Computed values

CHGNet 0.3.0 (machine-learned potential) predicts that cubic Fe4GeO8Zn in F-43m has a conventional cell volume (56 atoms) of 622.4 Å³. r2SCAN predicts that orthorhombic Ir3Li in Imm2 has a conventional cell volume of 108.7 Å³ and a number of atoms in the cell of 8. r2SCAN gives trigonal GaZn2 in P-3m1 a conventional cell volume (3 atoms) of 46.56 Å³ and a volume per atom of 15.52 Å³. r2SCAN gives tetragonal Hf2MgZr in P4mm a conventional cell volume (Z = 1) of 90.43 Å³ and a volume per atom of 22.61 Å³. MACE-MPA-0 (machine-learned potential) gives Y3Zn2CdIn6 in C2/m a conventional cell volume (24 atoms) of 567.7 Å³. r2SCAN+rVV10 gives triclinic CFGaO3 in P-1 a conventional cell volume of 126.0 Å³ and a number of atoms in the cell of 12. r2SCAN predicts that cubic CrCu3Te4 in P-43m has a conventional cell volume (8 atoms) of 208.6 Å³. MACE-MPA-0+D3(BJ) (machine-learned potential) gives hexagonal CuS7Sc3Si in P63 a conventional cell volume of 424.4 Å³ and a number of formula units Z of 2. r2SCAN predicts that tetragonal Cu9Ni2S16Ta4Zn in I-42m has a conventional cell volume (64 atoms) of 1315 Å³. r2SCAN gives Sc4GaN5 in I4/m a conventional cell volume of 222.5 Å³ and a number of atoms in the cell of 20. r2SCAN predicts that monoclinic Ag2O6PTa in C2/m has a conventional cell volume (Z = 4) of 533.0 Å³ and a volume per atom of 13.32 Å³. LDA predicts that orthorhombic Ni6TaV in Cmmm has a conventional cell volume (Z = 2) of 175.1 Å³ and a volume per atom of 10.94 Å³. PBE predicts that trigonal Cd2SeTe in P3m1 has a conventional cell volume of 132.5 Å³ and a number of atoms in the cell of 4. r2SCAN gives monoclinic LaO12Y7 in C2/c a conventional cell volume (80 atoms) of 1226 Å³. r2SCAN gives cubic AlIr2Zn in Fm-3m a conventional cell volume (Z = 4) of 215.0 Å³. r2SCAN predicts that fluorite-type Cl2Sr in Fm-3m (remark: doubtful: two programs disagree under PBEsol) has a conventional cell volume of 342.2 Å³ and a number of formula units Z of 4. r2SCAN+rVV10 predicts that nepheline (NaAlSiO4) in P63 has a conventional cell volume of 679.8 Å³ and a number of atoms in the cell of 56. r2SCAN predicts that trigonal Rh3Si2 in P-3m1 has a conventional cell volume of 68.90 Å³, a number of atoms in the cell of 5 and a volume per atom of 13.78 Å³. HSE06 gives Mo2RhNi in Pmmm a conventional cell volume of 54.17 Å³ and a number of formula units Z of 1. PBEsol gives tetragonal Cu3Pt in P4/nmm a conventional cell volume of 98.74 Å³, a number of atoms in the cell of 8 and a volume per atom of 12.34 Å³. rVV10 gives epsilon-Cu3Sn in Cmcm a conventional cell volume of 1195 Å³ and a number of atoms in the cell of 80. r2SCAN gives D019 Ir3W in P63/mmc a conventional cell volume of 115.5 Å³ and a number of formula units Z of 2. r2SCAN predicts that PbNbS2 in P3m1 has a conventional cell volume of 444.4 Å³, a number of atoms in the cell of 20 and a volume per atom of 22.22 Å³. r2SCAN gives rhombohedral AgBa2FO2 in R-3m a conventional cell volume (hexagonal axes) of 406.3 Å³ and a number of atoms in the cell of 18.